According to r²SCAN shifted to the HSE06 gap + SOC, BiGeKS4 (P2_1/c, monoclinic) has a calculated absorption onset relative to the band gap of 0.15 eV, a photon energy hν at the 10 per micron onset of direct absorption of 2.62 eV, a direct absorption coefficient at 589 nm of 0.00 per μm and an ideal solar cell efficiency for a 0.5 μm thick absorber with direct absorption only of 14.1 %.
At the r²SCAN shifted to the HSE06 gap level, Hg2O4Pb (C2/m, monoclinic) shows a calculated absorption onset relative to the band gap of 0.53 eV, a photon energy hν at the 10 per micron onset of direct absorption of 2.64 eV, a direct absorption coefficient at 589 nm of 7.5 per μm and an ideal solar cell efficiency for a 0.5 μm thick absorber with direct absorption only of 17.7 %.
According to r²SCAN shifted to the HSE06 gap, Sr3MgSiN4 (Pnna) has a calculated absorption onset relative to the band gap of 0.69 eV, a photon energy hν at the 10 per micron onset of direct absorption of 3.69 eV, a direct absorption coefficient at 589 nm of 0.00 per μm and an ideal solar cell efficiency for a 0.5 μm thick absorber with direct absorption only of 3.1 %.
At the r²SCAN+rVV10 shifted to the HSE06 gap level, Rb2NpO2Br4 (C2/m) shows a calculated absorption onset relative to the band gap of 0.35 eV, a photon energy hν at the 10 per micron onset of direct absorption of 3.68 eV, a direct absorption coefficient at 589 nm of 0.00 per μm and an ideal solar cell efficiency for a 0.5 μm thick absorber with direct absorption only of 3.2 %.
At the r²SCAN shifted to the HSE06 gap level, AcGeIrO6 (P-31c, trigonal) shows a calculated absorption onset relative to the band gap of 0.11 eV, a photon energy hν at the 10 per micron onset of direct absorption of 1.72 eV and an ideal solar cell efficiency for a 0.5 μm thick absorber with direct absorption only of 24.0 %.
According to r²SCAN+U shifted to the HSE06 gap, Pb2NiPuO8 (Cmmm) has a calculated absorption onset relative to the band gap of 0.60 eV, a photon energy hν at the 10 per micron onset of direct absorption of 3.63 eV, a direct absorption coefficient at 589 nm of 0.00 per μm and an ideal solar cell efficiency for a 0.5 μm thick absorber with direct absorption only of 4.1 %.
At the r²SCAN+rVV10 shifted to the HSE06 gap level, C20H22Mo2N2O8 (P-1, triclinic) shows a calculated absorption onset relative to the band gap of 0.01 eV, a photon energy hν at the 10 per micron onset of direct absorption of 1.49 eV, a direct absorption coefficient at 589 nm of 0.00 per μm and an ideal solar cell efficiency for a 0.5 μm thick absorber with direct absorption only of 14.5 %.
At the r²SCAN+rVV10 shifted to the HSE06 gap level, AgCsSe4 (P2_12_12_1, orthorhombic) shows a calculated absorption onset relative to the band gap of 0.06 eV, a photon energy hν at the 10 per micron onset of direct absorption of 2.27 eV, a direct absorption coefficient at 589 nm of 0.00 per μm and an ideal solar cell efficiency for a 0.5 μm thick absorber with direct absorption only of 19.5 %.
At the r²SCAN+U shifted to the HSE06 gap level, Cl6MnNa3 (P2_1/c, monoclinic) shows a calculated absorption onset relative to the band gap of 0.03 eV, a photon energy hν at the 10 per micron onset of direct absorption of 2.51 eV, a direct absorption coefficient at 589 nm of 0.12 per μm and an ideal solar cell efficiency for a 0.5 μm thick absorber with direct absorption only of 15.7 %.
At the r²SCAN shifted to the HSE06 gap level, PdS4Zr2 (Cm, monoclinic) shows a calculated absorption onset relative to the band gap of 0.19 eV, a photon energy hν at the 10 per micron onset of direct absorption of 1.71 eV, a direct absorption coefficient at 589 nm of 36 per μm and an ideal solar cell efficiency for a 0.5 μm thick absorber with direct absorption only of 27.9 %.
According to r²SCAN+rVV10 shifted to the HSE06 gap, AgBiK2 (Cmcm, orthorhombic) has a calculated absorption onset relative to the band gap of 0.48 eV, a photon energy hν at the 10 per micron onset of direct absorption of 2.08 eV, a direct absorption coefficient at 589 nm of 12 per μm and an ideal solar cell efficiency for a 0.5 μm thick absorber with direct absorption only of 18.3 %.
According to r²SCAN+rVV10 shifted to the HSE06 gap, CsMg4Sb3 (P4/mmm) has a calculated absorption onset relative to the band gap of 1.05 eV, a photon energy hν at the 10 per micron onset of direct absorption of 2.96 eV, a direct absorption coefficient at 589 nm of 0.52 per μm and an ideal solar cell efficiency for a 0.5 μm thick absorber with direct absorption only of 13.7 %.
At the r²SCAN+rVV10 shifted to the HSE06 gap level, C17H13NO5 (P-1, triclinic) shows a calculated absorption onset relative to the band gap of 0.07 eV, a photon energy hν at the 10 per micron onset of direct absorption of 3.00 eV, a direct absorption coefficient at 589 nm of 0.00 per μm and an ideal solar cell efficiency for a 0.5 μm thick absorber with direct absorption only of 4.9 %.
At the r²SCAN shifted to the HSE06 gap level, ternary skutterudite Ge3Ir2S3 shows a calculated absorption onset relative to the band gap of 0.31 eV, a photon energy hν at the 10 per micron onset of direct absorption of 2.76 eV, a direct absorption coefficient at 589 nm of 2.7 per μm and an ideal solar cell efficiency for a 0.5 μm thick absorber with direct absorption only of 19.7 %.
At the r²SCAN shifted to the HSE06 gap level, CaS3Sn2 (I4/mmm, tetragonal) shows a calculated absorption onset relative to the band gap of 0.03 eV, a photon energy hν at the 10 per micron onset of direct absorption of 1.36 eV, a direct absorption coefficient at 589 nm of 40 per μm and an ideal solar cell efficiency for a 0.5 μm thick absorber with direct absorption only of 16.2 %.
At the r²SCAN+rVV10 shifted to the HSE06 gap level, Hg2I6PaTl2 (C2/m, monoclinic) shows a calculated absorption onset relative to the band gap of 0.92 eV, a photon energy hν at the 10 per micron onset of direct absorption of 4.31 eV, a direct absorption coefficient at 589 nm of 0.00 per μm and an ideal solar cell efficiency for a 0.5 μm thick absorber with direct absorption only of 1.2 %.